DFT results

1. AlRh2Fe3 in Cmmm: r2SCAN cell volume 154.7 Å³, number of formula units Z 2
2. Ti5KO4Te2 in P4/mmm: PBEsol cell volume V 201.1 Å³, number of atoms in the cell 12, volume per atom 16.76 Å³